r2SCAN+rVV10 run on P4/nmm SrTiN2(001) on a R-3 CaSnF6(11-20) substrate finished: W_sep = 1.07 J/m², shortest interatomic distance across the interface = 2.01 angstrom, dipole potential step across the interface = -2.05 eV
HSE06 + spin-orbit coupling run on Ca6Ge2NF [Fm-3m] finished: intrinsic carrier concentration at 300 K = 1.5e+13 per cm³, intrinsic carrier concentration at 600 K = 3.2e+16 per cm³, intrinsic carrier concentration at 900 K = 6e+17 per cm³
r²SCAN run on CaSe2O6 [P21/c] finished: calculated energy gap = 3.97 eV
r²SCAN run on Fe2NiSi [F-43m] finished: imaginary part of the relative permittivity at 633 nm = 20
r²SCAN run on Ag3US4 [P2/c] finished: enthalpy of formation = -0.77 eV per atom
r2SCAN+D3(BJ) run on Mg2CdHgSe4 [P3m1], Li_Cd center, substituted fraction x = 1/4 (remark: doubtful: the moment doesn't fit the electron count, so bands are partly filled on this k-mesh) finished: total spin magnetic moment of the cell = 0.556 μB, largest local magnetic moment (spin contribution) = 0.062 μB
r2SCAN+rVV10 with HSE06 band edges run on Fm-3m Ag(100) on P21/c SrBiO3(010) (remark: this method failed a lab check: a barrier's change between two metals on one substrate) finished: ΦBn = 0.469 eV, ΦBp = 0.621 eV
r²SCAN run on Mo2CoNi6 [C2/m] finished: Bader volume averaged over Mo sites = 13.0 Å^3, Bader volume averaged over Co sites = 10.9 Å^3, Bader volume averaged over Ni sites = 11.2 Å^3
r²SCAN run on WPd6In [P4/mmm] finished: volume dependence of the magnetic moment, ∂ln m/∂ln V = 3.95, bulk modulus under hydrostatic loading = 189 GPa
LDA run on RbAuS2O8 [P-1] (remark: doubtful: it includes the strain energy of another functional's geometry) finished: enthalpy of formation = -1.56 eV per atom
HSE run on ordered Hf0.5Zr1.5P [I4mm] finished: lowest optical-branch frequency at the BZ center (negative for an imaginary mode) = 103.0 1/cm
HSEsol run on GaAlNAs [P2221] finished: near-Fermi-level density of states (DOS, window half-width ≈ 0.4 eV) = 0.117 states/eV per atom
r2SCAN + spin-orbit coupling run on C12H17NO3S [P-1] finished: magnitude of the valence-band spin splitting = 0.00 meV, spin-splitting parameter α of the valence band = 0.00 eV Å, SOC-induced conduction-band spin splitting = 0.00 meV, conduction band spin splitting parameter αc = 0.00 eV Å
a learned potential run on amorphous Al53Si47 oxynitride with 23% N finished: mass density = 2.745 g/cc, number density of atoms = 81.768 atoms/nm³, average cation CN = 4.168
vdW-DF3-opt1 run on InGa3Te2S2 [P3m1] finished: lowest optical-branch frequency at the BZ center (negative for an imaginary mode) = 20.51 1/cm
r²SCAN run on LaPd2Al3 [P6/mmm] finished: interband contribution to ε2 at 3 eV = 11, interband contribution to ε2 at 5 eV = 7.8
r²SCAN run on Ag2CdSiS4 [Pmn21] finished: static εr = 8.8
HSE run on C7H3N2O6Rb [C2/c] finished: calculated energy gap = 3.27 eV
HSE06 + spin-orbit coupling run on La6MgGe2S14 [P3], electron transport finished: Seebeck coefficient α for a doping density of 1e+18/cm³ at 600 K = -613 μV K⁻¹, Seebeck coefficient α for a doping density of 1e+19/cm³ at 600 K = -415 μV K⁻¹, Seebeck coefficient α for a doping density of 1e+20/cm³ at 600 K = -220 μV K⁻¹, Seebeck coefficient α for a doping density of 1e+21/cm³ at 600 K = -56 μV K⁻¹
HSE12s run on (110)-oriented MgZrNi2Bi2 surface [I-42d], thickness t = 8.7 Å finished: surface electron affinity = 3.70 eV
r2SCAN+U run on Li3Co2GaO6 [P-3m1] finished: Vzz(Co) = -0.39 ×10²¹ V/m², Co quadrupolar asymmetry parameter ηQ = 0.00, magnitude of e²qQ/h at the Co site = 4.01 MHz, highest nuclear quadrupole resonance frequency of cobalt = 0.860 MHz, Vzz(Ga) = 0.75 ×10²¹ V/m², Ga quadrupolar asymmetry parameter ηQ = 0.00
r²SCAN run on Ba2In7Si [P-4m2] finished: hyperbolic window width = 0.00 eV, average interband ε₂ between 800 and 2500 nm = 31
r2SCAN+rVV10 run on Ba3InN [C2/m] finished: bulk modulus K = 21 GPa
r²SCAN run on V2S3 (divanadium trisulfide) [R-3c], at a pressure of 4 GPa finished: lowest optical-branch frequency at the BZ center (negative for an imaginary mode) = 127.0 1/cm